Task: estimate the mBEEF result for RbKAuBi (space group Ama2).
Answer: volume of the conventional unit cell (Z = 4) 624.5 Å³

Q: What does PBEsol give for In2HfSiO7 (space group Cm)?
A: The unit cell volume is 297.7 Å³ and the number of formula units Z is 2.

Task: estimate the r2SCAN+rVV10 result for normal spinel magnesium thioindate.
Answer: cell volume (Z = 8) 1245 Å³ and volume per atom 22.24 Å³

Q: What does optB86b-vdW give for GaBAsSb (space group R3m, no. 160)?
A: The unit-cell volume (hexagonal axes) is 249.0 Å³ and the number of formula units Z is 3.

Task: estimate the LDA result for chromium monoboride (space group Cmcm, no. 63).
Answer: unit-cell volume (Z = 4) 63.67 Å³

Q: What does HSE06 give for GaGePN4 (space group R3, no. 146)?
A: The unit-cell volume (hexagonal axes, 126 atoms) is 1440 Å³.

Q: What does r2SCAN give for Cu2Au4Ga (space group I4/mmm)?
A: The volume of the unit cell is 230.9 Å³ and the number of atoms in the cell is 14.

Task: estimate the r2SCAN+U result for Rb2LiCrF6 (space group Fm-3m).
Answer: unit cell volume 544.0 Å³, number of formula units Z 4 and volume per atom 13.60 Å³

Q: What does PET-OMat-S (machine-learned potential) give for V4P2O (space group P-6m2, no. 187)?
A: The cell volume V (Z = 1) is 101.7 Å³ and the volume per atom is 14.53 Å³.

Task: estimate the PET-OMAD-S (machine-learned potential) result for Mg2Zn3S4Se (space group R3m, no. 160).
Answer: unit cell volume (hexagonal axes) 634.2 Å³ and number of atoms in the cell 30

Task: estimate the PET-OMAD-S (machine-learned potential) result for alpha-cristobalite silicon(IV) oxide.
Answer: cell volume 178.2 Å³ and number of atoms in the cell 12

Task: estimate the optB86b-vdW result for orthorhombic CuFe2S3.
Answer: unit cell volume (24 atoms) 421.9 Å³

Q: What does GFN1-xTB (tight binding) give for Sn3Ge4C (space group P3m1, no. 156)?
A: The conventional cell volume (Z = 1) is 187.0 Å³.

Q: What does PET-OMAD-S (machine-learned potential) give for SnGe5C2 (space group Cmm2, no. 35)?
A: The unit cell volume is 287.1 Å³, the number of formula units Z is 2 and the volume per atom is 17.95 Å³.

Task: estimate the r2SCAN result for Cu2MnSiS3Se (space group Cm, no. 8).
Answer: unit cell volume (Z = 2) 305.7 Å³ and volume per atom 19.11 Å³

Task: estimate the r2SCAN result for K2SO3 (space group P-3m1).
Answer: unit cell volume (12 atoms) 212.8 Å³